First-principles data

Within HSE06 + spin-orbit coupling, the interface of GaSb with Al0.625Ga0.375As0.0625Sb0.9375, coherently strained to (110)-oriented GaSb is found to have a conduction band offset ΔE_c (positive if lower in GaSb) of 0.413 eV, a valence band offset ΔE_v (positive if lower in Al0.625Ga0.375As0.0625Sb0.9375) of 0.315 eV, a calculated band gap of GaSb of 0.593 eV and a calculated band gap of Al0.625Ga0.375As0.0625Sb0.9375 of 1.321 eV. Within DFT-r2SCAN, PbCd2F6 (space group C2/m) is found to have an E_above_hull of 66 meV/atom, a cohesive energy of 3.59 eV/atom, a mass density of 5.75 g/cc and a SOC-corrected formation energy of -2.404 eV/atom. ordered In0.5Al0.5As0.25Sb0.75 (space group #42) (on the lattice of Ga2Al2AsSb3) was studied in DFT-r2SCAN, where its calculated E_g^dir equals 1.325 eV. Nb4SnC2S (space group P-6m2) was studied in DFT-r2SCAN, where its G-modulus equals 89.2 GPa, its Young's modulus (Y) equals 230 GPa, its Poisson's ratio σ equals 0.29, its mass density equals 7.62 g/cc, its bulk modulus −V(∂P/∂V) equals 179 GPa and its universal anisotropy index A^U equals 0.18. Within EAM (force field), Ti3MoCu2 (space group #164) is found to have a shear modulus (VRH average) of 42.70 GPa, an aggregate Young's modulus Y (VRH) of 113.7 GPa, a c11 of 192.0 GPa, a c12 of 85.26 GPa, a c13 of 60.04 GPa and a c33 of 220.0 GPa. Ni2B (space group #70) was studied in DFT-r2SCAN, where its bare conduction-electron plasma energy E_p equals 3.81 eV, its lowest principal unscreened plasma frequency equals 2.98 eV, its lowest bulk plasmon energy equals 23.04 eV, its −Re(ε)/Im(ε) at a wavelength of 633 nm equals 0.15, its solar absorptivity of the opaque material equals 38 % and its VLT (10 nm film) equals 24 %. CaLaPt2 (space group #38) was studied in DFT-r2SCAN, where its bare conduction-electron plasma energy E_p equals 4.02 eV, its lowest principal unscreened plasma frequency equals 3.62 eV, its lowest bulk plasmon energy equals 10.39 eV, its solar absorptivity of the opaque material equals 51 %, its VLT (10 nm film) equals 27 % and its spectral width of the indefinite-permittivity range equals 0.00 eV. monoclinic MoO2 (010) on top of tetragonal MgF2 (101) was studied in r2SCAN+rVV10, where its shortest nearest-neighbor distance across the interface equals 1.96 Å and its interfacial dipole equals 1.30 eV. Within DFT-HSE06, NpSb2 (space group #64) is found to have a magnetization M of 1.3 μB per atom. 24R-SiC (at 600 K) was studied in DFT-r2SCAN, where its κ_L equals 140 W/mK, its phonon thermal conductivity of the isotopically pure crystal equals 150 W/mK, its lattice thermal conductivity at a grain size of 100 nm equals 61 W/mK, its thermal diffusivity of the lattice equals 42 mm²/s, its constant-volume heat capacity equals 3.33 MJ/(m³ K) and its heat-capacity-weighted anharmonic linewidth (% of frequency) equals 0.38. Lu2NiSn6 (space group Cmmm) was studied in DFT-r2SCAN, where its intensity reflection coefficient at 450 nm equals 55 %, its intensity reflection coefficient at 550 nm equals 59 %, its intensity reflection coefficient at 633 nm equals 62 % and its intensity reflection coefficient at 650 nm equals 63 %. a Tb3Se2(01-12) slab (space group #166) was studied in r2SCAN+rVV10, where its γ_surf equals 1.1 J m-2. Within r2SCAN+rVV10, trigonal SiTe2 (01-11) on top of orthorhombic CaH2 (011) is found to have a shortest nearest-neighbor distance across the interface of 1.58 Å and an interfacial dipole of 0.35 eV. Within DFT-r2SCAN, the (100) surface of Cu2SiO3 (space group Cmc21) is found to have a surface IP of 4.9 eV. Within DFT-r2SCAN, Ta2CuZn3 (space group #194) is found to have a magnitude of the Cu quadrupole coupling constant of 15.2 MHz, a Cu NQR frequency ν_NQR (highest line) of 7.62 MHz, an electric field gradient (EFG) V_zz at zinc nuclei of 4.38 ×10²¹ V/m², an electric field gradient asymmetry η at the zinc nucleus of 0.01, a magnitude of the Zn quadrupole coupling constant of 12.9 MHz and a Zn NQR frequency ν_NQR (highest line) of 3.87 MHz. Electrons in MoO3 (space group #63) was studied in r2SCAN + spin-orbit coupling (remark: The undoped crystal's own electrons and holes change the coefficient by 10 μV/K or more up to 10¹⁹ per cm³ at 600 K and up to 10²⁰ at 900 K, and the second set's often at heavier doping and lower temperature too. Those values hang on the gap, and on giving electrons and holes the same relaxation time. r2SCAN usually makes a gap too narrow. HSE06 gives these bands a gap of 1.10 eV), where its maximum PF/τ at room temperature equals 8.4 ×10¹⁰ W/(m K² s), its maximum PF/τ at 600 K equals 22 ×10¹⁰ W/(m K² s) and its maximum PF/τ at 900 K equals 37 ×10¹⁰ W/(m K² s). Ta4CO3 (space group #221) was studied in TPSS (remark: doubtful: it includes the strain energy of another functional's geometry), where its mixing enthalpy with respect to Fm-3m TaC and Fm-3m TaO equals -29.56 meV/atom. Within DFT-r2SCAN, eta carbide (Fe2C) is found to have a B_0 of 238 GPa. Within r2SCAN+rVV10, La3Al2I2 (space group C2/m) is found to have an E_above_hull of 16 meV/atom, a cohesive energy of 4.32 eV/atom, a mass density of 5.29 g/cc and a SOC-corrected formation energy of -1.014 eV/atom. Within DFT-r2SCAN, W2MoN6 (space group I41/amd) is found to have a G-modulus of 26 GPa and a Young's modulus (Y) of 71 GPa. Ba2SeBr2 (space group #166) was studied in r2SCAN+rVV10, where its atomic volume equals 39 A^3/atom. Within DFT-r2SCAN, rhombohedral alite (Ca3SiO5) is found to have a S11 + S12 at 0 K of 4.20 1/TPa, an elastic compliance S13 at 0 K of -1.45 1/TPa and an elastic compliance S33 at 0 K of 6.97 1/TPa. Within DFT-r2SCAN, K2La2ZrO6 (space group #63) is found to have a formation energy per atom of -3.1 eV/atom. Within DFT-r2SCAN, Cu2MgIn2S5 (space group #8) is found to have a mass density of 4.18 g/cc, an energy relative to competing phases of 23 meV/atom and a cohesive energy of 3.73 eV/atom.